Simulation summary

When Fe4CoGa intermetallic (P3m1) is calculated with r²SCAN, the atomic volume is 12.0 A^3/atom.